crystal; symmetry; case; theory; remark; result; experimental value
NiO4RbV; R-3, #148; -; r2SCAN+U; -; "density 3.93 g/cc; E_compound − E_competing phases -9 meV per atom"; -
Al3Au9Sr2; C2/c, #15; -; r2SCAN; -; atomic volume 19.6 Å3/atom; -
gallium tantalate; Cmmm, #65; -; PBEsol; -; "orientationally averaged effective hole mass (harmonic average) 1.749 m_e; isotropic shear modulus μ (Hill approximation) 100.7 GPa; modulus of elasticity (Hill average) 259.8 GPa; polycrystalline Poisson's ratio ν (Hill average) 0.290; longitudinal sound velocity v_l (polycrystalline) 6.540 km/s"; -
LaO24Y15 (001); C2, #5; YO2-terminated, with O, 2 Y, YO3 and YO2 beneath, from the bulk band edges; HSE06; -; surface electron affinity (EA) 0.42 eV; -
AgLaO3; Ama2, #40; -; HLE16; doubtful; average electron effective mass 3.76 m_e; -
non-crystalline Si0.64La0.28Al0.08O1.09N0.49; -; -; r2SCAN; a learned potential made the glass; low-frequency dielectric constant 12.856; -
BiLiSr (001); Pnma, #62; Li-terminated, with Bi beneath; r2SCAN+rVV10; -; surface energy 0.73 J/m^2; -
scheelite-type calcium tungsten oxide; -; -; r2SCANh; -; highest vibrational frequency at Γ including longitudinal-transverse optical splitting 943 cm-1; -
Pb3PtS7Te; R3m; -; rev-vdW-DF2; doubtful: differences from other cells or methods may come from unequal k-meshes, smearings or other settings; softest optical mode frequency at q = 0 (negative if unstable) 12.52 cm-1; -
Ba2Cu4GaGe3; P-4m2, #115; -; r2SCAN; -; "free-carrier plasma frequency 4.66 eV; root-mean-square Fermi velocity 5.88 ×10⁵ m/s; λ × ρ_0 13.8 ×10⁻¹⁶ Ω m²; minimum plasma frequency 3.57 eV; ħω_p (max) 5.12 eV; ρλ along the most favorable axis 11.4 ×10⁻¹⁶ Ω m²"; -
BaPd; Cmcm, #63; -; r2SCAN; -; ΔE_f -0.58 eV/atom; -
In2La5Pd; Pbam, #55; -; r2SCAN; -; "In quadrupolar coupling constant C_Q (absolute value) 130 MHz; frequency of the uppermost In NQR line 21.5 MHz"; -
hexagonal GST124; R-3m, #166; -; r2SCAN+rVV10 shifted to the HSE06 gap; -; "long-wavelength refractive index 6.36; ε_inf 40.4; refractive index n (λ = 589 nm) 4.92; long-wavelength birefringence 0.567; birefringence (λ = 589 nm) 1.285; direct-transition absorption onset at α = 1 × 10⁴ cm⁻¹ 0.65 eV"; GeSb2Te4 (rock salt, Fm-3m): refractive index 3.6 (film, at 650 nm)
CaO3Sn2; Pnma, #62; -; TPSS; -; theoretical lowest direct band-gap energy E_dir 1.676 eV; -
Au3Sn (213); I4/mmm, #139; -; r2SCAN; -; surface energy 0.44 J/m^2; -
MoO3; Pc; electrons; HSE06+SOC; -; "Seebeck coefficient (1e+18 cm⁻³ doping, 900 K) -784 uV/K; Seebeck coefficient (1e+19 cm⁻³ doping, 900 K) -586 uV/K; Seebeck coefficient (1e+20 cm⁻³ doping, 900 K) -388 uV/K; Seebeck coefficient (1e+21 cm⁻³ doping, 900 K) -198 uV/K"; -
monolayer α-In2Se3 (octahedral In down) on Ni(111); -; -; r2SCAN+rVV10 with HSE06 band edges; "the sheet didn't stay whole; this method failed a lab check: a barrier's change between two contacts, against spectra"; "Schottky barrier Φ_n -0.292 eV; Schottky barrier Φ_p 1.829 eV"; -
ordered Ba0.8Ca0.2Te; I4/mmm, #139; -; r2SCAN; -; "softest optical mode frequency at q = 0 (negative if unstable) 26.99 cm-1; mean high-frequency relative permittivity 5.431; static refractive index n(0) averaged over directions 2.330"; -
Bi2SbTe2S; P-3m1; -; r2SCAN+rVV10; -; total magnetic moment per atom 0.00 μB per atom; -
F6InLu; Fm-3m, #225; -; r2SCAN; -; atomic volume 18.5 Å3/atom; -
Sr3Mg7Zn2; R-3m; -; r2SCAN; -; "Sr 4d partial density of states at the Fermi level per eV per Sr atom 1.07; Zn 3d partial density of states at the Fermi level per eV per Zn atom 0.005"; -
BiCa2OSbSr2 (100); I4mm, #107; 4.8 Å film; HSE06; doubtful: it includes the strain energy of another functional's geometry; surface energy 0.74 J/m^2; -
Na3Bi2ScSe6; C2/m; -; r2SCAN+rVV10 shifted to the HSE06 gap; -; "index of refraction at 589 nm for light polarized perpendicular to the ab-plane 3.00; n (E ∥ a, λ = 589 nm) 3.60; RI at 589 nm (along b) 3.61"; -
Y2Co3Si5; C2/c; -; r2SCAN; -; atomic volume 14.6 Å3/atom; -
YFeO4; I41/amd; at 600 K; r2SCAN+U; -; "heat-carrier mean free path (median) 9.2 nm; median v_g of heat-carrying phonons 3.1 km/s; median relaxation time τ of the heat carriers 2.6 ps"; -
TeY3Zn; C2/m, #12; -; r2SCAN+rVV10; -; maximum sphere-projected spin moment 0.23 Bohr magnetons; -
C2H9B7Sb2; Pna21, #33; -; r2SCAN+rVV10; -; "theoretical minimum direct band gap 2.61 eV; theoretical E_g (with SOC) 2.33 eV"; -
O14P4V3Zn; P21/c, #14; -; HSE06; -; magnitude of the largest V magnetic moment within atomic spheres 2.23 Bohr magnetons; -
O5TaW; C2/c, #15; -; r2SCAN+U, by a search for non-collinear orders; -; total magnetization from a noncollinear calculation 0.00 μB per formula unit; -
ordered Ta0.5Nb0.5Ge2; C2/m, #12; -; r2SCAN; -; "closest Nb–Ge contact distance 2.76 Å; closest Ta–Ge contact distance 2.77 Å"; -
La2Rh2PtSi3; Amm2; -; r2SCAN; -; "closest Rh–Si contact distance 2.42 Å; closest Pt–Si contact distance 2.47 Å; nearest-neighbour Si–Si distance 2.47 Å; closest La–Pt contact distance 3.16 Å; closest La–Si contact distance 3.17 Å"; -
AgAl4GaS8; P-42m, #111; -; r2SCAN; signs depend on the cell's orientation; "linear EO (Pockels) coefficient r63 1.35 pm/V; linear EO (Pockels) coefficient r41 1.30 pm/V"; -